Crystal, Space group, Functional, Remark, Result
Bi3SbSe6, No. 11, r2SCAN + spin-orbit coupling, "The undoped crystal's own electrons and holes change the coefficient by 10 μV/K or more up to 10¹⁸ per cm³ at 600 K and up to 10¹⁹ at 900 K, and the second set's often at heavier doping and lower temperature too. Those values, of which some even have their sign reversed, hang on the gap, and on giving electrons and holes the same relaxation time. r2SCAN usually makes a gap too narrow. HSE06 gives these bands a gap of 0.86 eV", "undoped electrical conductivity over relaxation time along the best-conducting direction at 600 K 0.028 ×10¹⁸ per Ω m s; undoped electrical conductivity over relaxation time along the best-conducting direction at 900 K 0.38 ×10¹⁸ per Ω m s; undoped σ/τ along the second-best conducting axis at 600 K 0.012 ×10¹⁸ per Ω m s; undoped σ/τ along the second-best conducting axis at 900 K 0.14 ×10¹⁸ per Ω m s; electrical conductivity divided by relaxation time (undoped, third-best conducting axis, 600 K) 0.0043 ×10¹⁸ per Ω m s; electrical conductivity divided by relaxation time (undoped, third-best conducting axis, 900 K) 0.053 ×10¹⁸ per Ω m s"
CaCuScTe3, No. 11, r2SCAN + spin-orbit coupling, "The undoped crystal's own electrons and holes change the coefficient by 10 μV/K or more up to 10¹⁹ per cm³ at 600 K and up to 10²⁰ at 900 K, and the second set's often at heavier doping and lower temperature too. Those values, of which some even have their sign reversed, hang on the gap, and on giving electrons and holes the same relaxation time. r2SCAN usually makes a gap too narrow. HSE06 gives these bands a gap of 0.70 eV", "electrical conductivity divided by relaxation time (undoped, third-best conducting axis, 300 K) 0.0030 ×10¹⁸ per Ω m s; electrical conductivity divided by relaxation time (undoped, third-best conducting axis, 600 K) 0.093 ×10¹⁸ per Ω m s; electrical conductivity divided by relaxation time (undoped, third-best conducting axis, 900 K) 0.35 ×10¹⁸ per Ω m s"
ZrCuGeAs, P4/nmm, r2SCAN + spin-orbit coupling, "The undoped crystal's own electrons and holes change the coefficient by 10 μV/K or more up to 10²¹ per cm³ at 300 K, up to 10²¹ at 600 K and up to 10²¹ at 900 K, and the second set's often at heavier doping and lower temperature too. Those values, of which some even have their sign reversed, hang on the overlap, and on giving electrons and holes the same relaxation time. r2SCAN can close a real gap", σaa/τ at zero doping and T = 300 K 260 ×10¹⁸ per Ω m s; σaa/τ at zero doping and T = 600 K 250 ×10¹⁸ per Ω m s; σaa/τ at zero doping and T = 900 K 250 ×10¹⁸ per Ω m s; c-axis electrical conductivity per relaxation time σ/τ of the undoped material at 300 K 61 ×10¹⁸ per Ω m s; c-axis electrical conductivity per relaxation time σ/τ of the undoped material at 600 K 63 ×10¹⁸ per Ω m s; c-axis electrical conductivity per relaxation time σ/τ of the undoped material at 900 K 66 ×10¹⁸ per Ω m s
ordered Mg0.25Cd0.75Te, No. 38, r2SCAN + spin-orbit coupling, -, σaa/τ at zero doping and T = 900 K 0.0013 ×10¹⁸ per Ω m s; intrinsic electrical conductivity in the b direction divided by the relaxation time at 900 K 0.0012 ×10¹⁸ per Ω m s; c-axis electrical conductivity per relaxation time σ/τ of the undoped material at 900 K 0.0012 ×10¹⁸ per Ω m s
BeAs2, No. 14, r2SCAN + spin-orbit coupling, "The undoped crystal's own electrons and holes change the coefficient by 10 μV/K or more up to 10¹⁸ per cm³ at 900 K, and the second set's often at heavier doping and lower temperature too. Those values hang on the gap, and on giving electrons and holes the same relaxation time. r2SCAN usually makes a gap too narrow. HSE06 gives these bands a gap of 1.40 eV", relaxation-time-normalized electrical conductivity of the undoped crystal at 600 K 0.00077 ×10¹⁸ per Ω m s; relaxation-time-normalized electrical conductivity of the undoped crystal at 900 K 0.033 ×10¹⁸ per Ω m s
Sr2GaGeP, P21/m, r2SCAN + spin-orbit coupling, "The undoped crystal's own electrons and holes change the coefficient by 10 μV/K or more up to 10¹⁸ per cm³ at 300 K, up to 10¹⁹ at 600 K and up to 10²⁰ at 900 K, and the second set's often at heavier doping and lower temperature too. Those values hang on the gap, and on giving electrons and holes the same relaxation time. r2SCAN usually makes a gap too narrow. HSE06 gives these bands a gap of 0.39 eV", undoped electrical conductivity over relaxation time along the best-conducting direction at 300 K 0.51 ×10¹⁸ per Ω m s; undoped electrical conductivity over relaxation time along the best-conducting direction at 600 K 4.9 ×10¹⁸ per Ω m s; undoped electrical conductivity over relaxation time along the best-conducting direction at 900 K 13 ×10¹⁸ per Ω m s; undoped σ/τ along the second-best conducting axis at 300 K 0.11 ×10¹⁸ per Ω m s; undoped σ/τ along the second-best conducting axis at 600 K 0.98 ×10¹⁸ per Ω m s; undoped σ/τ along the second-best conducting axis at 900 K 2.3 ×10¹⁸ per Ω m s
K3AuGe4, No. 59, HSE06 + spin-orbit coupling, -, relaxation-time-normalized electrical conductivity of the undoped crystal at 600 K 0.00022 ×10¹⁸ per Ω m s; relaxation-time-normalized electrical conductivity of the undoped crystal at 900 K 0.015 ×10¹⁸ per Ω m s
InSbTe3, No. 160, HSE06 + spin-orbit coupling, -, σaa/τ at zero doping and T = 300 K 0.25 ×10¹⁸ per Ω m s; σaa/τ at zero doping and T = 600 K 2.1 ×10¹⁸ per Ω m s; σaa/τ at zero doping and T = 900 K 5.7 ×10¹⁸ per Ω m s; c-axis electrical conductivity per relaxation time σ/τ of the undoped material at 300 K 0.26 ×10¹⁸ per Ω m s; c-axis electrical conductivity per relaxation time σ/τ of the undoped material at 600 K 2.0 ×10¹⁸ per Ω m s; c-axis electrical conductivity per relaxation time σ/τ of the undoped material at 900 K 5.2 ×10¹⁸ per Ω m s
HfNi3, R-3m, HSE06 + spin-orbit coupling, -, relaxation-time-normalized electrical conductivity of the undoped crystal at 300 K 130 ×10¹⁸ per Ω m s; relaxation-time-normalized electrical conductivity of the undoped crystal at 600 K 130 ×10¹⁸ per Ω m s; relaxation-time-normalized electrical conductivity of the undoped crystal at 900 K 140 ×10¹⁸ per Ω m s
antiperovskite Ni3InN, -, r2SCAN + spin-orbit coupling, "The undoped crystal's own electrons and holes change the coefficient by 10 μV/K or more up to 10²¹ per cm³ at 300 K, up to 10²¹ at 600 K and up to 10²¹ at 900 K, and the second set's often at heavier doping and lower temperature too. Those values hang on the overlap, and on giving electrons and holes the same relaxation time. r2SCAN can close a real gap. HSE06 gives these bands no gap", relaxation-time-normalized electrical conductivity of the undoped crystal at 300 K 180 ×10¹⁸ per Ω m s; relaxation-time-normalized electrical conductivity of the undoped crystal at 600 K 180 ×10¹⁸ per Ω m s; relaxation-time-normalized electrical conductivity of the undoped crystal at 900 K 180 ×10¹⁸ per Ω m s
Ba2Pd(PO4)2, No. 12, r2SCAN + spin-orbit coupling, "The holes are so heavy that they may hop rather than move in bands, which the calculation assumes", relaxation-time-normalized electrical conductivity of the undoped crystal at 900 K 0.00014 ×10¹⁸ per Ω m s
vanadium diphosphide, No. 12, r2SCAN + spin-orbit coupling, "The undoped crystal's own electrons and holes change the coefficient by 10 μV/K or more up to 10²¹ per cm³ at 300 K, up to 10²¹ at 600 K and up to 10²¹ at 900 K, and the second set's often at heavier doping and lower temperature too. Those values, of which some even have their sign reversed, hang on the overlap, and on giving electrons and holes the same relaxation time. r2SCAN can close a real gap. HSE06 gives these bands no gap", "electrical conductivity divided by relaxation time (undoped, third-best conducting axis, 300 K) 17 ×10¹⁸ per Ω m s; electrical conductivity divided by relaxation time (undoped, third-best conducting axis, 600 K) 24 ×10¹⁸ per Ω m s; electrical conductivity divided by relaxation time (undoped, third-best conducting axis, 900 K) 33 ×10¹⁸ per Ω m s"